First-principles data

[r2SCAN] WMnB2 (space group I41md): conventional cell volume (Z = 4) = 151.8 Å³
[PET-OMat-S (machine-learned potential)] Ni2AuCu (space group C2/m): cell volume (8 atoms) = 102.2 Å³
[PET-OMat-S (machine-learned potential)] LaIr5 (space group P6/mmm): conventional cell volume (Z = 1) = 108.5 Å³
[r²SCAN+rVV10] C9H3Co2FO6 (space group C2/c): unit-cell volume = 899.6 Å³, number of atoms in the cell = 84